DFT results

Y3RhAu2In3 [P-62m, no. 189] by PBEsol+SOC → plasma frequency along the a axis 2.4 eV, c-axis plasma frequency 4.8 eV
YTeS [Immm, no. 71] by r2SCAN+rVV10 → DOS-weighted average of E − EF over occupied S 3p states -2.55 eV
Ba2Cu2ZrSe5 [C2/m, no. 12], temperature: 300 K by r2SCAN+rVV10 → heat-carrier mean free path (median) 16 nm, thermal-conductivity-weighted median phonon group velocity 1.9 km/s, median heat-carrier lifetime 7.6 ps
BaRu4B4 [P42/n, no. 86] by r2SCAN → absolute value of the nuclear quadrupole coupling constant of ruthenium 88.3 MHz, highest zero-field quadrupole resonance frequency of the Ru nuclei 24.2 MHz, principal component of the electric field gradient at the boron site 1.31 ×10²¹ V/m², B quadrupolar asymmetry parameter ηQ 0.46, absolute value of the nuclear quadrupole coupling constant of boron 1.28 MHz, highest zero-field quadrupole resonance frequency of the B nuclei 0.664 MHz
zinc-blende ZnTe (100)/fluorite-type HgF2 (100) junction by r2SCAN+rVV10 with HSE06 band edges → valence-band edge of ZnTe above that of HgF2 2.53 eV, conduction-band edge of ZnTe above that of HgF2 2.08 eV
Ba5Sn2As [I4/mcm, no. 140] by r2SCAN → DOS(EF) 0.039 per eV per atom
Tm on GaP (110) by r2SCAN → interfacial energy σ -2.66 J m-2
ordered ZnTe0.5S0.5 [Cm, no. 8], Te_Zn, 2a position with (x, y, z) = (0.23, 0, 0.75) by r2SCAN with HSE06 band edges → zero-phonon line for hole capture in charge state -1 1.21 eV, lattice relaxation energy for hole capture by the -1 charge state 0.54 eV, average phonon energy for hole capture in charge state -1 12 meV, classical NMP hole-capture barrier (initial charge state -1) 0.21 eV, luminescence band maximum for radiative capture of a hole by the defect with charge -1 0.67 eV, emission bandwidth at 300 K for hole capture by a center of charge -1 0.40 eV